Simulation summary

Task: estimate the r²SCAN result for SrAlSi5O2N7 [P1, triclinic] (remark: signs depend on the cell's orientation).
Answer: second-harmonic coefficient (d22) -1.32 pm/V, second-harmonic coefficient (d23) 1.19 pm/V, second-harmonic coefficient (d16) 1.00 pm/V, second-harmonic coefficient (d31) -0.91 pm/V, second-harmonic coefficient (d12) -0.80 pm/V and second-harmonic coefficient (d32) -0.77 pm/V

Task: estimate the r²SCAN result for LaGaOSe2 [Pca21] (remark: signs depend on the cell's orientation).
Answer: second-harmonic coefficient (d33) -16.9 pm/V, second-harmonic coefficient (d32) 4.83 pm/V and second-harmonic coefficient (d31) 4.01 pm/V

Q: What does r²SCAN give for Ca10O(PO4)6 [P-6, hexagonal] (remark: signs depend on the cell's orientation)?
A: The second-harmonic coefficient (d11) is -0.92 pm/V and the second-harmonic coefficient (d22) is 0.52 pm/V.

Q: What does r²SCAN give for gallium(III) sulfide [Cm, monoclinic] (remark: signs depend on the cell's orientation)?
A: The second-harmonic coefficient (d33) is -10.1 pm/V, the second-harmonic coefficient (d12) is 7.79 pm/V, the second-harmonic coefficient (d13) is -7.41 pm/V, the second-harmonic coefficient (d31) is 4.68 pm/V, the second-harmonic coefficient (d32) is 3.62 pm/V and the second-harmonic coefficient (d11) is 1.18 pm/V.

Q: What does r²SCAN give for ZnTiSb2O6 [P1] (remark: signs depend on the cell's orientation)?
A: The second-harmonic coefficient (d11) is -9.10 pm/V, the second-harmonic coefficient (d32) is -7.32 pm/V, the second-harmonic coefficient (d31) is -4.36 pm/V, the second-harmonic coefficient (d22) is 3.46 pm/V, the second-harmonic coefficient (d16) is 2.18 pm/V and the second-harmonic coefficient (d33) is 1.86 pm/V.